Formula & Space group & Case & Method & 50% quantile of the κ_L-weighted phonon frequency distribution [cm-1] & 90% quantile of the κ_L-weighted phonon frequency distribution [cm-1] \\
\hline
rhombohedral PaOI2 & R3m & temperature: 300 K & r²SCAN+rVV10 & 54 & 114 \\